Computed values

[r²SCAN] Hf2FeN2 (I4/mmm): cell volume = 116.9 Å³, number of formula units Z = 2
[EAM (force field)] MoPt3Cu2 (P4/mmm): cell volume = 82.89 Å³, number of atoms in the cell = 6
[r²SCANh] Ca4Al6WO16 (I-43m): cell volume (Z = 2) = 817.0 Å³
[r²SCAN+rVV10] MgCdTe2 (P3m1): cell volume = 123.4 Å³, number of formula units Z = 1
[LDA] orthorhombic MgGeN2 (Pna21): cell volume = 183.7 Å³, number of formula units Z = 4
[r²SCAN] SrScGa4 (P6/mmm): cell volume = 131.2 Å³, number of atoms in the cell = 6
[HSE] Li2GaBS4 (I-4): cell volume (Z = 2) = 277.7 Å³
[PET-OMat-S (machine-learned potential)] Sc6Ir3Cu2Ag (Immm): cell volume (Z = 2) = 418.3 Å³